Computed values

[HSE] monoclinic LiTa3O8 (C2/c), O_i defect: transition level above valence band (+4/+3) = 0.14 eV, transition level below conduction band (+4/+3) = 4.84 eV, transition level above valence band (+3/+2) = 0.66 eV, transition level below conduction band (+3/+2) = 4.32 eV, transition level above valence band (+2/+1) = 1.42 eV, transition level below conduction band (+2/+1) = 3.56 eV
[r2SCAN+rVV10 with HSE06 band edges] tetragonal Ga2TeSe2 (I4_1md), N_Te defect: transition level above valence band (0/-1) = 0.84 eV, transition level below conduction band (0/-1) = 1.69 eV
[HSE] a-AlSiO (atomic ratio Al:Si:O = 25:12.5:62.5), Ag_i defect, ⟨…⟩ over sites (remark: this method failed its lab check; a learned potential made the glass; HSE06 spreads holes too much in silica): transition level above valence band (+1/0) = 4.53 eV, transition level below conduction band (+1/0) = 1.20 eV, transition level above valence band (0/-1) = 4.23 eV, transition level below conduction band (0/-1) = 1.51 eV, transition level above valence band (+1/-1) = 4.38 eV, transition level below conduction band (+1/-1) = 1.36 eV
[r2SCAN with HSE06 band edges] monoclinic YIn3S6 (P2_1/m), H_i defect: transition level above valence band (+1/0) = 1.97 eV, transition level below conduction band (+1/0) = 0.01 eV
[r2SCAN with HSE06 band edges] hexagonal zinc oxide (ZnO) (P6_3mc), H_i defect: transition level above valence band (+1/0) = 2.41 eV, transition level below conduction band (+1/0) = 0.03 eV
[r2SCAN with HSE06 band edges] chalcopyrite silver aluminum sulfide, Al_S defect (remark: further charges may be stable): transition level above valence band (0/-1) = 2.29 eV, transition level below conduction band (0/-1) = 0.86 eV
[r2SCAN with HSE06 band edges] monoclinic BaSi7N10 (Pc), S_N defect, Wyckoff position 2a (0.22, 0.16, 0.34) (remark: further charges may be stable): transition level above valence band (+1/0) = 4.04 eV, transition level below conduction band (+1/0) = 1.23 eV, transition level above valence band (0/-1) = 4.26 eV, transition level below conduction band (0/-1) = 1.01 eV
[HSE] BaTe (P63/mmc), F on Te's site: transition level above valence band (+1/0) = 1.95 eV, transition level below conduction band (+1/0) = 0.06 eV
[r2SCAN with HSE06 band edges] rhombohedral strontium titanate (SrTiO3) (R-3c), Vac_Ti defect (remark: further charges may be stable; By its imaginary polar vibration the perfect crystal would distort at 0 K, and these numbers are for the undistorted form): transition level above valence band (+2/+1) = 0.90 eV, transition level below conduction band (+2/+1) = 2.50 eV, transition level above valence band (+1/-4) = 1.09 eV, transition level below conduction band (+1/-4) = 2.31 eV
[HSE] tetragonal ordered CdTe0.5Se0.5 (I-42d), Vac_Te defect (remark: further charges may be stable): transition level above valence band (+2/0) = 1.12 eV, transition level below conduction band (+2/0) = 0.35 eV
[r2SCAN with HSE06 band edges] monoclinic barium orthogermanate (Ba2GeO4) (P2_1/c), O_i defect: transition level above valence band (+2/+1) = 0.62 eV, transition level below conduction band (+2/+1) = 5.20 eV, transition level above valence band (+1/0) = 1.10 eV, transition level below conduction band (+1/0) = 4.73 eV, transition level above valence band (0/-1) = 2.49 eV, transition level below conduction band (0/-1) = 3.33 eV
[HSE] a-ZrAlO (atomic ratio Zr:Al:O = 18.2:18.2:63.6), Vac_O defect, ⟨…⟩ over sites (remark: this method failed its lab check; a learned potential made the glass): transition level above valence band (+2/+1) = 4.01 eV, transition level below conduction band (+2/+1) = 1.26 eV, transition level above valence band (+1/0) = 4.03 eV, transition level below conduction band (+1/0) = 1.24 eV, transition level above valence band (0/-1) = 4.76 eV, transition level below conduction band (0/-1) = 0.51 eV
[DD-RSH-CAM] monoclinic ordered CdSnAs0.5P1.5 (C2), Vac_Cd defect (remark: further charges may be stable): transition level above valence band (+2/+1) = 0.32 eV, transition level below conduction band (+2/+1) = 0.68 eV, transition level above valence band (+1/0) = 0.40 eV, transition level below conduction band (+1/0) = 0.60 eV, transition level above valence band (0/-2) = 0.54 eV, transition level below conduction band (0/-2) = 0.46 eV
[r2SCAN+rVV10 with HSE06 band edges] hexagonal platinum dioxide (PtO2) (P6_3mc), Cu_i defect (remark: further charges may be stable): transition level above valence band (+1/0) = 2.40 eV, transition level below conduction band (+1/0) = 0.64 eV
[r2SCAN with HSE06 band edges] monoclinic K4B10O15(OH)4 (C2/c), N_O defect, on the 8f position with (x, y, z) = (0.17, 0.49, 0.03): transition level above valence band (0/-1) = 2.94 eV, transition level below conduction band (0/-1) = 4.07 eV
[HSE] monoclinic BaHI3O9 (P2_1/c), F_O defect, Wyckoff position 4e at (0.34, 0.7, 0.74): transition level above valence band (+1/-1) = 2.71 eV, transition level below conduction band (+1/-1) = 2.02 eV
[DD-RSH-CAM] antiperovskite Ca3BiN, O_N defect: transition level above valence band (+1/0) = 1.08 eV, transition level below conduction band (+1/0) = 0.00 eV
[HSE] cubic ordered InAs0.25P0.75 (P-43m), C_P defect: transition level above valence band (0/-1) = 0.04 eV, transition level below conduction band (0/-1) = 1.10 eV
[HSE] tetragonal Y2Hf2O5Se2 (I4/mmm), Zr_Y defect: transition level above valence band (+1/0) = 2.18 eV, transition level below conduction band (+1/0) = 0.91 eV, transition level above valence band (0/-1) = 3.04 eV, transition level below conduction band (0/-1) = 0.06 eV
[r²SCAN] a-SiNO (atomic ratio Si:N:O = 36.4:18.2:45.5), C_i defect, ⟨…⟩ over sites (remark: the same calculation in HSE06 failed its lab check in oxides; a learned potential made the glass): transition level above valence band (+2/+1) = 0.72 eV, transition level above valence band (+1/0) = 0.69 eV, transition level above valence band (0/-1) = 3.03 eV, transition level above valence band (-1/-2) = 4.00 eV, transition level above valence band (+2/0) = 0.70 eV
[HSE] orthorhombic Ag2SnTeSe2 (Cmc2_1), Sn_Ag defect (remark: further charges may be stable): transition level above valence band (+1/0) = 0.75 eV, transition level below conduction band (+1/0) = 0.00 eV
[DD-RSH-CAM] triclinic MgMoO4·H2O (P-1), Mn_Mg defect: transition level above valence band (+2/+1) = 1.19 eV, transition level below conduction band (+2/+1) = 6.91 eV, transition level above valence band (+1/0) = 3.25 eV, transition level below conduction band (+1/0) = 4.85 eV, transition level above valence band (0/-1) = 7.35 eV, transition level below conduction band (0/-1) = 0.76 eV
[HSE] tetragonal Ag2BeSnS4 (I-4), Sn_Ag defect, direct coordinates 0 0.5 0.25, Wyckoff symbol 2c: transition level above valence band (+3/+2) = 0.22 eV, transition level below conduction band (+3/+2) = 1.85 eV, transition level above valence band (+2/+1) = 0.34 eV, transition level below conduction band (+2/+1) = 1.73 eV, transition level above valence band (+1/-1) = 1.90 eV, transition level below conduction band (+1/-1) = 0.17 eV
[HSE] ZnP4 (P41212), Se on P's site, site 8b at 0.01 0.9 0.13: transition level above valence band (+1/-1) = 1.17 eV, transition level below conduction band (+1/-1) = 0.39 eV